Simulation summary

At the r²SCAN+rVV10 level, amorphous Ge15In13Se72 (remark: a learned potential made the glass) shows a density ρ of 4.61 g/cm³.
At the optB86b-vdW level, CuBi (P21/c) shows a density ρ of 9.55 g/cm³ and a total DOS at the Fermi energy of 0.24 per eV per atom.
At the r2SCAN level, Ag6SF2 (P-31c) (nonmagnetic calculation) shows a density ρ of 7.87 g/cm³.
According to r2SCAN, FeW2B2 (P4/mbm) has a density ρ of 14.06 g/cm³, an energy relative to competing phases of -26 meV/atom, a cohesive energy E_c of 6.97 eV per atom and a total DOS at the Fermi energy of 0.35 per eV per atom.